DFT results

Calculations on LGSe [Pna21, #33] with HSE06 with spin-orbit coupling where it matters, at 300 K yield a valence-band DOS effective mass m_d* from HSE06 of 0.78 m_e.
Calculations on HgGa2Se2 [R-3m, #166] with HSE06 with spin-orbit coupling where it matters, at 300 K yield a valence-band DOS effective mass m_d* from HSE06 of 1.00 m_e.
With HSE06 with spin-orbit coupling where it matters, at 300 K, we obtain for Ag2TeS3 [Cc] (carriers: holes) a valence-band DOS effective mass m_d* from HSE06 of 2.10 m_e.